SrCuSF [#129] was studied in DFT (PBEsol), where its lowest optical-branch frequency at the BZ center (negative for an imaginary mode) equals 76.70 cm^-1, its directionally averaged linear coefficient of thermal expansion (CTE) at 300 K equals 20.58 ppm/K, its heat-capacity-weighted average of the mode Grüneisen parameters at 300 K equals 1.995, its heat capacity Cp at 300 K equals 95.92 J/(mol K) and its entropy at 298.15 K equals 129.52 J/(mol K).
HfNi2Si2 [#139] was studied in DFT (PBEsol), where its lowest optical-branch frequency at the BZ center (negative for an imaginary mode) equals 139.5 cm^-1, its directionally averaged linear coefficient of thermal expansion (CTE) at 300 K equals 8.838 ppm/K, its heat-capacity-weighted average of the mode Grüneisen parameters at 300 K equals 1.813, its heat capacity Cp at 300 K equals 111.70 J/(mol K) and its entropy at 298.15 K equals 132.75 J/(mol K).
monoclinic Ga2S3 [Cc] was studied in DFT (PBEsol), where its lowest optical-branch frequency at the BZ center (negative for an imaginary mode) equals 67.99 cm^-1, its directionally averaged linear coefficient of thermal expansion (CTE) at 300 K equals 9.521 ppm/K, its heat-capacity-weighted average of the mode Grüneisen parameters at 300 K equals 0.567, its heat capacity Cp at 300 K equals 111.70 J/(mol K) and its entropy at 298.15 K equals 143.85 J/(mol K). Experiment gives Ga2S3 (Cc) a heat capacity of 24.999 cal/(mol K) (298 K) and a standard entropy of 33.4 cal/(mol K) (298 K).
Within DFT (r2SCAN), Ca2MgS3 [P-3m1] is found to have a lowest optical-branch frequency at the BZ center (negative for an imaginary mode) of 128.1 cm^-1, a directionally averaged linear coefficient of thermal expansion (CTE) at 300 K of 13.99 ppm/K, a basal-plane linear expansion coefficient α⊥ at 300 K of 14.26 ppm/K, a c-axis coefficient of thermal expansion (CTE) at 300 K of 13.44 ppm/K, a heat-capacity-weighted average of the mode Grüneisen parameters at 300 K of 1.570 and a heat capacity Cp at 300 K of 139.68 J/(mol K).
Within DFT (r2SCAN), MgMoN2 [P63/mmc] (at 12 GPa) is found to have a lowest optical-branch frequency at the BZ center (negative for an imaginary mode) of 135.8 cm^-1, a directionally averaged linear coefficient of thermal expansion (CTE) at 300 K of 4.271 ppm/K, a basal-plane linear expansion coefficient α⊥ at 300 K of 4.121 ppm/K, a c-axis coefficient of thermal expansion (CTE) at 300 K of 4.571 ppm/K, a heat-capacity-weighted average of the mode Grüneisen parameters at 300 K of 1.405 and a heat capacity Cp at 300 K of 64.76 J/(mol K).
PbAg2Se2 [#164] was studied in DFT (r2SCAN), where its lowest optical-branch frequency at the BZ center (negative for an imaginary mode) equals 43.45 cm^-1, its directionally averaged linear coefficient of thermal expansion (CTE) at 300 K equals 22.54 ppm/K, its basal-plane linear expansion coefficient α⊥ at 300 K equals 29.87 ppm/K, its c-axis coefficient of thermal expansion (CTE) at 300 K equals 7.874 ppm/K, its heat-capacity-weighted average of the mode Grüneisen parameters at 300 K equals 2.341 and its heat capacity Cp at 300 K equals 128.55 J/(mol K).
Within DFT (r2SCAN), BaGaAs [#156] is found to have a lowest optical-branch frequency at the BZ center (negative for an imaginary mode) of 102.8 cm^-1, a directionally averaged linear coefficient of thermal expansion (CTE) at 300 K of 16.25 ppm/K, a heat-capacity-weighted average of the mode Grüneisen parameters at 300 K of 1.444, a heat capacity Cp at 300 K of 74.31 J/(mol K) and an entropy at 298.15 K of 128.01 J/(mol K).
Within DFT (PBEsol), MgO [#176] is found to have a lowest optical-branch frequency at the BZ center (negative for an imaginary mode) of 133.0 cm^-1, a directionally averaged linear coefficient of thermal expansion (CTE) at 300 K of 3.911 ppm/K, a heat-capacity-weighted average of the mode Grüneisen parameters at 300 K of 0.512, a heat capacity Cp at 300 K of 36.58 J/(mol K) and an entropy at 298.15 K of 31.62 J/(mol K). Measurements on MgO (Fm-3m) find a linear thermal expansion coefficient of 13.5 10⁻⁶/K (mean value) and a heat capacity of 37.4 J/(mol K) (273 to 373 K, mean over range). Measurements on MgO (periclase, Fm-3m) find a Grüneisen parameter of 1.55 (single crystal, 298 K) and a standard entropy of 6.44 cal/(mol K) (298 K).
In3GaAl2As6 [#25] was studied in DFT (r2SCAN), where its lowest optical-branch frequency at the BZ center (negative for an imaginary mode) equals 49.53 cm^-1, its directionally averaged linear coefficient of thermal expansion (CTE) at 300 K equals 5.031 ppm/K, its heat-capacity-weighted average of the mode Grüneisen parameters at 300 K equals 0.661, its heat capacity Cp at 300 K equals 278.2 J/(mol K) and its entropy at 298.15 K equals 404.0 J/(mol K).
MgY3N [#221] was studied in DFT (r2SCAN), where its lowest optical-branch frequency at the BZ center (negative for an imaginary mode) equals 117.5 cm^-1, its directionally averaged linear coefficient of thermal expansion (CTE) at 300 K equals 8.707 ppm/K, its heat-capacity-weighted average of the mode Grüneisen parameters at 300 K equals 1.181, its heat capacity Cp at 300 K equals 118.50 J/(mol K) and its entropy at 298.15 K equals 158.30 J/(mol K).
Within PET-OMAD-S (machine-learned potential), ordered Sn0.125Si0.875 [#35] is found to have a lowest optical-branch frequency at the BZ center (negative for an imaginary mode) of 74.30 cm^-1, a directionally averaged linear coefficient of thermal expansion (CTE) at 300 K of 2.574 ppm/K, a heat-capacity-weighted average of the mode Grüneisen parameters at 300 K of 0.372, a heat capacity Cp at 300 K of 20.87 J/(mol K) and an entropy at 298.15 K of 23.88 J/(mol K).
Within DFT (PBEsol), CdO [#136] is found to have a lowest optical-branch frequency at the BZ center (negative for an imaginary mode) of 24.47 cm^-1, a heat-capacity-weighted average of the mode Grüneisen parameters at 300 K of 0.008, a heat capacity Cp at 300 K of 42.66 J/(mol K) and an entropy at 298.15 K of 59.38 J/(mol K). Experimentally, CdO (Fm-3m) has a heat capacity of 42.12 J/(mol K) (300 K). Experimentally, CdO (fcc, Fm-3m) has a standard entropy of 54.8 J/(mol K) (298 K).
Within DFT (PBEsol), YInAl2N4 [I-4] is found to have a lowest optical-branch frequency at the BZ center (negative for an imaginary mode) of 162.9 cm^-1, an average electronic part of the relative permittivity of 6.244, a directionally averaged linear coefficient of thermal expansion (CTE) at 300 K of 3.072 ppm/K, a heat-capacity-weighted average of the mode Grüneisen parameters at 300 K of 0.633, a heat capacity Cp at 300 K of 142.88 J/(mol K) and an entropy at 298.15 K of 132.96 J/(mol K).
Within PET-OMAD-S (machine-learned potential), ordered Mg0.75Hg0.25Se [#215] is found to have a lowest optical-branch frequency at the BZ center (negative for an imaginary mode) of 30.34 cm^-1, a directionally averaged linear coefficient of thermal expansion (CTE) at 300 K of 3.368 ppm/K, a heat-capacity-weighted average of the mode Grüneisen parameters at 300 K of 0.325, a heat capacity Cp at 300 K of 46.82 J/(mol K) and an entropy at 298.15 K of 77.32 J/(mol K).
cubic CsK2Sb was studied in PET-OMAD-S (machine-learned potential), where its lowest optical-branch frequency at the BZ center (negative for an imaginary mode) equals 51.47 cm^-1, its directionally averaged linear coefficient of thermal expansion (CTE) at 300 K equals 38.15 ppm/K, its heat-capacity-weighted average of the mode Grüneisen parameters at 300 K equals 1.477, its heat capacity Cp at 300 K equals 103.52 J/(mol K) and its entropy at 298.15 K equals 213.80 J/(mol K).
AgTlTe [Pnma] was studied in DFT (r2SCAN), where its lowest optical-branch frequency at the BZ center (negative for an imaginary mode) equals 21.80 cm^-1, its directionally averaged linear coefficient of thermal expansion (CTE) at 300 K equals 28.85 ppm/K, its heat-capacity-weighted average of the mode Grüneisen parameters at 300 K equals 2.318, its heat capacity Cp at 300 K equals 78.54 J/(mol K) and its entropy at 298.15 K equals 176.52 J/(mol K). Experimentally, AgTlTe (Pnma) has a standard entropy of 168.8 J/(mol K) (298 K, EMF).
Y2SSe2 [#71] was studied in DFT (PBEsol), where its lowest optical-branch frequency at the BZ center (negative for an imaginary mode) equals 91.98 cm^-1, its average electronic part of the relative permittivity equals 7.391, its directionally averaged linear coefficient of thermal expansion (CTE) at 300 K equals 9.612 ppm/K, its heat-capacity-weighted average of the mode Grüneisen parameters at 300 K equals 0.858, its heat capacity Cp at 300 K equals 119.35 J/(mol K) and its entropy at 298.15 K equals 179.75 J/(mol K).
Within PET-OMAD-S (machine-learned potential), hcp Au [P63/mmc] is found to have a lowest optical-branch frequency at the BZ center (negative for an imaginary mode) of 41.01 cm^-1, a directionally averaged linear coefficient of thermal expansion (CTE) at 300 K of 16.55 ppm/K, a heat-capacity-weighted average of the mode Grüneisen parameters at 300 K of 3.324, a heat capacity Cp at 300 K of 25.75 J/(mol K) and an entropy at 298.15 K of 48.70 J/(mol K). Experiment gives Au (Fm-3m) a Grüneisen parameter of 3.04 (from cV/beta extrapolated to 0 K) and a standard entropy of 11.4 cal/(mol K) (298 K, third-law calorimetry). Experiment gives Au (fcc, Fm-3m) a linear thermal expansion coefficient of 14 10⁻⁶/K (298 K) and a heat capacity of 25.6 J/(mol K).
Within PET-OMAD-S (machine-learned potential), Al2O3 [#148] is found to have a lowest optical-branch frequency at the BZ center (negative for an imaginary mode) of 273.6 cm^-1, a directionally averaged linear coefficient of thermal expansion (CTE) at 300 K of 5.571 ppm/K, a basal-plane linear expansion coefficient α⊥ at 300 K of 6.327 ppm/K, a c-axis coefficient of thermal expansion (CTE) at 300 K of 4.060 ppm/K, a heat-capacity-weighted average of the mode Grüneisen parameters at 300 K of 1.067 and a heat capacity Cp at 300 K of 81.70 J/(mol K). Experimentally, Al2O3 (alumina) has a heat capacity of 78 J/(mol K) (ceramic, 300 K). Experimentally, Al2O3 (phase not stated) has a linear thermal expansion coefficient of 8 10⁻⁶/K (ceramic), a linear thermal expansion coefficient of 8.3 10⁻⁶/K (single crystal, in the basal plane, average coefficient) and a linear thermal expansion coefficient of 7.96 10⁻⁶/K (along c, 273 to 800 K). Experimentally, Al2O3 (α, rhombohedral, R-3c) has a Grüneisen parameter of 1.32 (high-temperature value, thermal expansion).
Within PET-OMAD-S (machine-learned potential), HfZr3C [#221] is found to have a lowest optical-branch frequency at the BZ center (negative for an imaginary mode) of 124.5 cm^-1, a directionally averaged linear coefficient of thermal expansion (CTE) at 300 K of 6.511 ppm/K, a heat-capacity-weighted average of the mode Grüneisen parameters at 300 K of 1.247, a heat capacity Cp at 300 K of 112.30 J/(mol K) and an entropy at 298.15 K of 162.80 J/(mol K).
Within DFT (r2SCAN), GaAlSb2 [Pmm2] is found to have a lowest optical-branch frequency at the BZ center (negative for an imaginary mode) of 47.65 cm^-1, a directionally averaged linear coefficient of thermal expansion (CTE) at 300 K of 5.331 ppm/K, a heat-capacity-weighted average of the mode Grüneisen parameters at 300 K of 0.663, a heat capacity Cp at 300 K of 93.20 J/(mol K) and an entropy at 298.15 K of 141.20 J/(mol K).
hexagonal WSi2 [P6222] was studied in DFT (PBEsol), where its lowest optical-branch frequency at the BZ center (negative for an imaginary mode) equals 154.7 cm^-1, its directionally averaged linear coefficient of thermal expansion (CTE) at 300 K equals 6.951 ppm/K, its basal-plane linear expansion coefficient α⊥ at 300 K equals 7.942 ppm/K, its c-axis coefficient of thermal expansion (CTE) at 300 K equals 4.969 ppm/K, its heat-capacity-weighted average of the mode Grüneisen parameters at 300 K equals 1.844 and its heat capacity Cp at 300 K equals 64.74 J/(mol K). Measurements on WSi2 (I4/mmm) find a linear thermal expansion coefficient of 8.31 10⁻⁶/K (298 to 1273 K), a linear thermal expansion coefficient of 11.3 10⁻⁶/K (along c) and a heat capacity of 64.27 J/(mol K) (298.15 K). Measurements on WSi2 (tetragonal, I4/mmm) find a linear thermal expansion coefficient of 7.5 10⁻⁶/K (single crystal, in the basal plane, 293 to 1073 K).
Within PET-OMAD-S (machine-learned potential), alpha-RuP4 [#14] is found to have a lowest optical-branch frequency at the BZ center (negative for an imaginary mode) of 178.3 cm^-1, a directionally averaged linear coefficient of thermal expansion (CTE) at 300 K of 5.830 ppm/K, a heat-capacity-weighted average of the mode Grüneisen parameters at 300 K of 1.171, a heat capacity Cp at 300 K of 102.50 J/(mol K) and an entropy at 298.15 K of 96.15 J/(mol K).
Mo2RhNi [#47] was studied in PET-OMAD-S (machine-learned potential), where its lowest optical-branch frequency at the BZ center (negative for an imaginary mode) equals 108.5 cm^-1, its directionally averaged linear coefficient of thermal expansion (CTE) at 300 K equals 8.566 ppm/K, its heat-capacity-weighted average of the mode Grüneisen parameters at 300 K equals 2.239, its heat capacity Cp at 300 K equals 95.44 J/(mol K) and its entropy at 298.15 K equals 123.28 J/(mol K).